DFT results

When K2Cr2UTe6 [C2/m] is calculated with r²SCAN+rVV10, the unit cell volume (Z = 2) is 730.4 Å³.
We ran r²SCAN+D3(BJ) on TiMoS2Se2 [P3m1, trigonal] and found that its unit cell volume (6 atoms) is 118.8 Å³.
We ran PBEsol on CaLaAgTe3 [P21/m] and found that its unit cell volume is 362.1 Å³ and its number of formula units Z is 2.
We ran r²SCAN on D022 TaAl3 and found that its unit cell volume (Z = 2) is 125.1 Å³.
When Ba6ThO8 [Fm-3m] is calculated with r²SCAN, the unit cell volume is 1327 Å³ and the number of atoms in the cell is 60.
When RbLiCuAs [P2_1/m, monoclinic] is calculated with HSE06, the unit cell volume is 207.5 Å³, the number of atoms in the cell is 8 and the volume per atom is 25.93 Å³.
When RbCrSe2 [R-3m, rhombohedral] is calculated with PBEsol, the unit cell volume (hexagonal axes, Z = 3) is 286.4 Å³.
We ran r²SCAN on Na3Mg2SbS6 [C2/m, monoclinic] and found that its unit cell volume (Z = 2) is 482.4 Å³.
When LaSi2TaO8 [I-4m2, tetragonal] is calculated with r²SCAN+D3(BJ)-ATM, the unit cell volume is 281.8 Å³ and the number of atoms in the cell is 24.
We ran r²SCAN on Na2Zr10Bi2N5 [I-4m2, tetragonal] and found that its unit cell volume is 733.8 Å³ and its number of formula units Z is 2.
When La3AgN3 [P4/mmm] is calculated with PBEsol, the unit cell volume (7 atoms) is 126.2 Å³.
We ran PBEsol on TlAsF6 [R-3, rhombohedral] and found that its unit cell volume (hexagonal axes) is 376.9 Å³ and its number of atoms in the cell is 24.
We ran PBEsol on MgCdZn2Te4 [Amm2, orthorhombic] and found that its unit cell volume (16 atoms) is 492.6 Å³.
When Ti2VRh5 [Pbam, orthorhombic] is calculated with r²SCAN, the unit cell volume (Z = 2) is 225.3 Å³.
We ran r²SCAN on Rh3In11 [Pm, monoclinic] and found that its unit cell volume (Z = 1) is 335.7 Å³ and its volume per atom is 23.98 Å³.
When IrCo2RuSi4 [Pm, monoclinic] is calculated with PBEsol, the unit cell volume is 99.81 Å³ and the number of atoms in the cell is 8.